DFT results

Q: What does DFT (r2SCAN) give for Cu2CdGeSe4 (Pmn21)?
A: The averaged Cu self-IFC is 62 N/m, the averaged Cd self-IFC is 81 N/m, the averaged Ge self-IFC is 189 N/m and the averaged Se self-IFC is 130 N/m.

Task: estimate the DFT (r2SCAN) result for Gd6MnSi2S14 (P3).
Answer: in-plane (ab) hole effective mass 11 m₀ and hole eff. mass (c direction) 29 m₀

Task: estimate the HSE06 + SOC result for holes in trigonal silver scandium zirconium sulfide (Ag2Sc2ZrS6) (No. 162).
Answer: Seebeck coefficient S at T = 600 K and doping concentration 1e+18 cm⁻³ 693 μV/K, Seebeck coefficient S at T = 600 K and doping concentration 1e+19 cm⁻³ 495 μV/K, Seebeck coefficient S at T = 600 K and doping concentration 1e+20 cm⁻³ 300 μV/K and Seebeck coefficient S at T = 600 K and doping concentration 1e+21 cm⁻³ 110 μV/K

Q: What does r2SCAN with HSE06 band edges give for manganese substituting for magnesium in tetragonal Sr2MgMoO6 (strontium magnesium molybdate) (No. 87) (in the growth that favours it most)?
A: The formation energy ΔEf with the Fermi level at the center of the bandgap is -2.40 eV.

Q: What does r2SCAN+rVV10 with HSE06 band edges give for Cmc21 Bi2GeO5(100) on I-42m Cu2HgGeS4(001)?
A: The valence band discontinuity ΔEv (positive if higher in Bi2GeO5) is -2.96 eV.

Q: What does DFT (r2SCAN) give for tetragonal SrMgAlSn2 intermetallic (No. 119)?
A: The DOS(EF) (with SOC) is 0.30 per eV per atom.

Task: estimate the r2SCAN+rVV10 result for AuSiP (R3m).
Answer: highest AO figure of merit for longitudinal acoustic waves 253.01 10⁻¹⁵ s³/kg, max. Brillouin FOM (n⁷p²/ρv) 5597 10⁻⁹ m² s/kg, pressure coefficient of the mean refractive index 41.84 10⁻³ per GPa and maximum stress-optic constant C 33.8 per TPa

Q: What does DFT (r2SCAN) give for hexagonal HfZrPd4In2 intermetallic (No. 187)?
A: The abs(CQ) for Zr is 29.9 MHz, the highest pure quadrupole resonance frequency of zirconium is 8.97 MHz, the Vzz at the In nucleus is 20.8 ×10²¹ V/m², the η of the EFG at In is 0.00, the abs(CQ) for In is 389 MHz and the highest pure quadrupole resonance frequency of indium is 64.8 MHz.

Q: What does r2SCAN+rVV10 give for triclinic La(H2PO2)3·H2O (No. 2)?
A: The C24 is 0.1 GPa, the C25 is -1.7 GPa, the C26 is 8.0 GPa, the C34 is 1.4 GPa, the C35 is -4.0 GPa and the C36 is -6.0 GPa.

Q: What does MACE-MPA-0 (machine-learned potential) give for tetragonal potassium titanium chloride (K2TiCl5) (No. 123)?
A: The formation enthalpy is -1.91 eV/atom.

Task: estimate the PBE0-1/3 result for trigonal scandium gallium nitride (Sc2GaN3) (No. 164).
Answer: computed smallest valence-to-conduction band gap at the same k-point 4.574 eV

Task: estimate the DFT (r2SCAN) result for orthorhombic CaIrPt intermetallic (No. 74).
Answer: C44 99.8 GPa, C55 96.2 GPa and C66 64.0 GPa

Task: estimate the r2SCAN+U result for triclinic MgTi2Si4O12 (No. 1).
Answer: bulk/shear modulus ratio 2.08, longitudinal sound velocity vL 8.03 km s⁻¹, transverse wave speed cT 4.34 km s⁻¹, vm 4.85 km s⁻¹, Debye characteristic temperature 643 K and minimum lattice contribution to the thermal conductivity 1.8 W/m-K

Q: What does HSE06+D3 give for orthorhombic niobium vanadium sulfide (NbVS4) (No. 51) (remark: the magnetic order is undecided)?
A: The largest local moment is 1.13 Bohr magnetons and the magnetization is 0.00 T.

Task: estimate the LAK result for tetragonal lanthanum tin antimonide (LaSn2Sb) (No. 123).
Answer: DOS near EF (about ±0.4 eV) 0.597 states/eV per atom

Task: estimate the r2SCAN+U result for monoclinic potassium plutonium oxide (K5PuO6) (No. 12).
Answer: average net Bader charge per K atom 0.83 e, average net Bader charge per Pu atom 2.69 e and average net Bader charge per O atom -1.14 e

Q: What does DFT (r2SCAN) give for orthorhombic magnesium tin oxide (MgSn2O5) (No. 63) (remark: without LO-TO splitting)?
A: The highest-frequency Γ mode without LO–TO splitting is 754 1/cm.

Q: What does r2SCAN with HSE06 band edges give for lithium substituting for beryllium in tetragonal potassium sodium beryllium oxide (K2Na4Be2O5) (No. 136) (remark: further charges may be stable)?
A: The zero-phonon line for electron capture in charge state 0 is 2.31 eV, the lattice reorganization energy λ (e⁻ capture, initial q = 0) is 0.90 eV, the average phonon energy for electron capture in charge state 0 is 60 meV, the lower-bound estimate of the Huang–Rhys parameter S for electron trapping in charge state 0 is 15.1, the classical barrier for nonradiative electron capture in the 0 charge state is 0.55 eV and the Eem (radiative e⁻ capture, initial charge 0) is 1.41 eV.

Q: What does DFT (r2SCAN) give for tetragonal HfTaCo2Ir2Zn2 (No. 115)?
A: The abs(CQ) for Co is 6.80 MHz and the highest pure quadrupole resonance frequency of cobalt is 1.45 MHz.

Task: estimate the DFT (r2SCAN) result for tetragonal francium actinium fluoride (FrAcF4) (No. 123).
Answer: shear modulus 22.9 GPa, Young's modulus of elasticity 59.6 GPa, Poisson's coefficient ν 0.30, crystal density 6.70 g cm⁻³, incompressibility K 50.1 GPa and universal elastic anisotropy (AU) 0.45

Task: estimate the hybrid DFT (HSE06) result for Cd substituting for Hg in Ag2HgI4 (P-42m) (16.7% Cd).
Answer: a-axis lattice constant 6.592 Å, unit-cell parameter c 6.381 Å, mean dopant–neighbour distance over the 4 closest atoms 2.822 Å and change in average atomic volume 0.046 %

Task: estimate the DFT (r2SCAN) result for Ca2P2O7·2H2O (P-1).
Answer: RMS atomic displacement (P, a axis, 298 K) 0.076 Å, rms displacement of P along the b axis at 298 K 0.079 Å, u_rms of P along c at 298 K 0.080 Å, RMS atomic displacement (O, a axis, 298 K) 0.104 Å, rms displacement of O along the b axis at 298 K 0.104 Å and u_rms of O along c at 298 K 0.109 Å

Task: estimate the r2SCAN+U+rVV10 result for trigonal cesium rubidium manganese iodide (Cs3RbMn2I8) (No. 164).
Answer: Mn–I nearest-neighbor distance 2.64 Å, Rb–I nearest-neighbor distance 3.40 Å and Cs–I nearest-neighbor distance 3.67 Å

Task: estimate the HSE06+D3 result for a sheet of Bi2Sb2Se3Te3 (P2/m) (1 layer).
Answer: cleavage energy 0.25 J/m²

Q: What does hybrid DFT (HSE06) give for Ra4SbP3H4 (R3m)?
A: The me* is 0.50 m₀.

Q: What does r2SCAN+rVV10 give for La3Mg7In4 (Immm)?
A: The formation enthalpy is -0.37 eV/atom.

Q: What does DFT (r2SCAN) give for tetragonal Ca6Al7O16F (No. 122)?
A: The Vzz at the F nucleus is 2.61 ×10²¹ V/m² and the η of the EFG at F is 0.00.

Task: estimate the hybrid DFT (HSE06) result for trigonal CsTa3O6(SeO3)2 (No. 164) (on the r2SCAN structure).
Answer: computed VBM–CBM gap 4.14 eV

Q: What does hybrid DFT (HSE06) give for antimony hopping between interstitial positions in 3C-silicon carbide (charge state +3) (remark: r2SCAN's barrier changed by -0.59 eV from the smaller supercell to the larger, so it may not be converged in the cell's size; In r2SCAN a form with the displaced host atom further from the guest, or the host further rearranged, lies up to 0.5 eV below the lowest compact form; this method missed its lab check)?
A: The three-dimensional diffusion barrier is 3.59 eV.

Task: estimate the DFT (r2SCAN) result for BiGaO3 (Cm).
Answer: NLO coefficient d_powder 7.58 pm/V, maximum SHG coefficient d for parallel pump and harmonic polarizations 12.4 pm/V and nonlinear optical Miller delta δM 0.112 pm/V

Q: What does mBEEF give for tetragonal Ir2Ni intermetallic (No. 139)?
A: The DOS near EF (about ±0.2 eV) is 1.000 states/eV per atom and the Fermi-surface average of vF is 4.796 10⁵ m/s.

Task: estimate the DFT (r2SCAN) result for rhombohedral Mo6Cr7 intermetallic (No. 166).
Answer: shear modulus 77.5 GPa, Young's modulus of elasticity 212 GPa, Poisson's coefficient ν 0.37, crystal density 8.91 g cm⁻³, incompressibility K 272 GPa and universal elastic anisotropy (AU) 0.51